Calculated properties

Formula & Space group & Functional & Result \\
\hline
aluminum phosphate & P2221 & r2SCAN & volume of the unit cell 172.0 Å³; number of atoms in the cell 12 \\
Li6Ca3MgP2N8 & P1 & r2SCAN & unit cell volume 216.6 Å³; number of formula units Z 1 \\
Ba3TiO5 & P4/ncc & r²SCAN+U & unit-cell volume (Z = 4) 646.2 Å³ \\
D019 Ni3Sn & - & optB88-vdW & cell volume (Z = 2) 103.7 Å³ \\
GeSnSSe & R-3m & HSE03 & cell volume V (hexagonal axes, 24 atoms) 559.9 Å³ \\
Pt4NiPd3Si4 & I-42m & PBEsol & unit-cell volume 333.9 Å³; number of formula units Z 2 \\
zirconium triselenide & P21/m & r²SCAN+rVV10 & unit cell volume 193.0 Å³; number of formula units Z 2 \\
Lu3Ir3H & Pmmm & r²SCAN+rVV10 & volume of the unit cell (Z = 1) 113.3 Å³ \\
Pt7Co4 & P-1 & PBEsol & cell volume (Z = 1) 149.5 Å³ \\
NiFe & P4/mmm & EAM (force field) & unit cell volume (Z = 3) 67.86 Å³ \\
HfSiC2 & P3m1 & PBE & volume of the unit cell (Z = 2) 104.8 Å³ \\
FeCoB & Ima2 & PET-OMat-S (machine-learned potential) & unit cell volume (Z = 4) 106.5 Å³ \\